Within r2SCAN, ThMnRh2 (space group Fm-3m, #225) is found to have a unit cell volume of 298.4 Å³, a number of formula units Z of 4 and a volume per atom of 18.65 Å³. TlGaSeTe (space group P-3m1) was studied in optB86b-vdW, where its unit cell volume equals 242.3 Å³ and its number of formula units Z equals 2. Within HSE06, CdBe3S4 (space group R3m, #160) is found to have a unit cell volume (hexagonal axes) of 401.3 Å³, a number of formula units Z of 3 and a volume per atom of 16.72 Å³. Within r2SCAN, Ti7Cr (space group I4/mmm, #139) is found to have a unit cell volume (16 atoms) of 260.8 Å³. SnGeSi2O8 (space group C2) was studied in PBE, where its unit cell volume equals 390.4 Å³, its number of atoms in the cell equals 24 and its volume per atom equals 16.27 Å³. YScAlN3 (space group Imm2, #44) was studied in PBEsol, where its unit cell volume equals 137.3 Å³ and its number of atoms in the cell equals 12. Within r2SCAN, Cs2SrTa2O7 (space group C2/c, #15) is found to have a unit cell volume of 1003 Å³ and a number of formula units Z of 4. SiWO5 (space group I4mm, #107) was studied in PBE, where its unit cell volume (Z = 2) equals 210.2 Å³ and its volume per atom equals 15.02 Å³. ordered MgGe0.5Si0.5N2 (space group Pc, #7) was studied in PET-MAD-S 1.6 (machine-learned potential), where its unit cell volume (16 atoms) equals 178.9 Å³. Ti2Ni2In (space group P4/mbm, #127) was studied in PBEsol, where its unit cell volume (10 atoms) equals 144.5 Å³. Within PET-OMAD-S+D3(BJ) (machine-learned potential), BiSbSe2Te (space group C2/m) is found to have a unit cell volume of 545.2 Å³ and a number of formula units Z of 4. Within r2SCAN+rVV10, Tl2PbPuBr8 (space group P2/m, #10) is found to have a unit cell volume (12 atoms) of 446.9 Å³. Ge2SbGaS5 (space group P3m1) was studied in vdW-DF-C09, where its unit cell volume (Z = 1) equals 184.7 Å³. TiTaSTe3 (space group P3m1) was studied in r2SCAN+D3(BJ), where its unit cell volume equals 150.8 Å³ and its number of formula units Z equals 1. Ca3TiN3 (space group Cmcm, #63) was studied in PET-OMat-S (machine-learned potential), where its unit cell volume equals 470.2 Å³ and its number of atoms in the cell equals 28. Within r2SCAN, Cd2Hg2SeS2Te (space group Pm) is found to have a unit cell volume (8 atoms) of 230.4 Å³. cotunnite (lead dichloride) (space group Pnma, #62) was studied in PBEsol, where its unit cell volume (12 atoms) equals 306.4 Å³ and its volume per atom equals 25.53 Å³. CeRuC2 (space group Amm2, #38) was studied in r2SCAN, where its unit cell volume equals 112.4 Å³, its number of atoms in the cell equals 8 and its volume per atom equals 14.05 Å³. Within PET-MAD-S 1.6 (machine-learned potential), AgAl3 (space group Pm-3m) is found to have a unit cell volume of 64.37 Å³ and a number of atoms in the cell of 4. Sc6SeS5 (space group C2/m, #12) was studied in PBEsol, where its unit cell volume (24 atoms) equals 419.7 Å³. Bi2CuInO6 (space group P1, #1) was studied in r2SCAN+rVV10, where its unit cell volume equals 263.0 Å³ and its number of formula units Z equals 2. ZrTa2C3 (space group P-3m1, #164) was studied in PET-OMAD-S (machine-learned potential), where its unit cell volume (Z = 1) equals 68.66 Å³ and its volume per atom equals 11.44 Å³. WPtCuZn (space group F-43m, #216) was studied in PBEsol, where its unit cell volume equals 225.0 Å³ and its number of formula units Z equals 4. ordered Cd0.5Zn0.5Se0.5Te0.5 (space group R3m, #160) was studied in PET-OMAD-S (machine-learned potential), where its unit cell volume (hexagonal axes, 12 atoms) equals 336.4 Å³.